Calculated properties

## Sc2(HPO3)3 (P63/m)
HSE06 results
theoretical minimum direct band gap: 6.80 eV
theoretical band gap with SOC: 6.77 eV

## Er2MgS4 (Fd-3m)
HSE06 results
remark: 4f levels left out
theoretical minimum direct band gap: 2.80 eV

## CsRb2Br3 (P-3m1)
HSE06 results
theoretical minimum direct band gap: 5.52 eV
theoretical band gap with SOC: 5.35 eV
theoretical direct gap E_g,dir with spin-orbit coupling included: 5.35 eV

## Mn₃O(SeO₃)₃ (C2/m, monoclinic)
HSE06 results
theoretical minimum direct band gap: 2.40 eV

## ReCl₃ (R3̄m, rhombohedral)
HSE06, corrected for spin-orbit coupling results
remark: it relaxed far from the starting structure
theoretical minimum direct band gap: 1.75 eV

## orthorhombic perovskite NdVO₃
HSE06 results
remark: 4f levels left out
theoretical minimum direct band gap: 2.79 eV

## Rb2PbCd2Te4 (C2/m)
r2SCAN+rVV10 results
theoretical minimum direct band gap: 1.72 eV
theoretical band gap with SOC: 1.27 eV

## C₁₃H₂₀BrNO₄ (P1̄, triclinic)
HSE06 results
theoretical minimum direct band gap: 4.87 eV
theoretical band gap with SOC: 4.81 eV

## Tl₂AcSbTe₄ (P2/m, monoclinic)
HSE06 results
theoretical minimum direct band gap: 1.15 eV
theoretical band gap with SOC: 0.07 eV
theoretical direct gap E_g,dir with spin-orbit coupling included: 0.80 eV

## CuMn₃Cl₈ (C2/m, monoclinic)
HSE06 results
theoretical minimum direct band gap: 1.46 eV

## FrNpS2 (P63/mmc)
HSE06 results
theoretical minimum direct band gap: 1.44 eV

## CsRbCuAs (Ama2, orthorhombic)
HSE06 results
theoretical minimum direct band gap: 1.79 eV
theoretical band gap with SOC: 1.78 eV

## BaPdO2 (Pnma)
HSEsol results
theoretical minimum direct band gap: 3.58 eV
mass per unit volume: 6.28 g/cm³
signed distance to the hull of all other phases (positive above): -33 meV atom⁻¹

## CmMnPO (P4/nmm, tetragonal)
r2SCAN results
theoretical minimum direct band gap: 1.13 eV

## Zn₃InGaO₆ (R3m, rhombohedral)
HSE06 results
theoretical minimum direct band gap: 2.80 eV
theoretical band gap with SOC: 2.78 eV
measured: Zn3InGaO6 (amorphous): optical gap = 2.95 eV (298 K, nominal target composition, film Zn content differs, Tauc plot)

## CoAlS3 (Pnma)
HSE06 results
theoretical minimum direct band gap: 2.44 eV